DFT results

DFT (r2SCAN) run on tetragonal SrRaF₄ [I4₁/amd, #141] finished: ⟨V_Bader⟩(Ra) = 27.5 Å^3, ⟨V_Bader⟩(Sr) = 17.1 Å^3, ⟨V_Bader⟩(F) = 16.4 Å^3
r2SCAN+rVV10 run on monoclinic Pt₂NbSe₃ [P2₁/m, #11] finished: ⟨V_Bader⟩(Pt) = 19.4 Å^3, ⟨V_Bader⟩(Nb) = 12.8 Å^3, ⟨V_Bader⟩(Se) = 25.9 Å^3
DFT (r2SCAN) run on tetragonal AgCu₂Pd₅Ca₂ [P4/mbm, #127] finished: ⟨V_Bader⟩(Ca) = 12.6 Å^3, ⟨V_Bader⟩(Pd) = 20.0 Å^3, ⟨V_Bader⟩(Cu) = 13.1 Å^3, ⟨V_Bader⟩(Ag) = 18.8 Å^3
r2SCAN+rVV10 run on trigonal GaPd₂Te₃ [P3̄m1, #164] finished: ⟨V_Bader⟩(Pd) = 19.1 Å^3, ⟨V_Bader⟩(Ga) = 19.3 Å^3, ⟨V_Bader⟩(Te) = 28.0 Å^3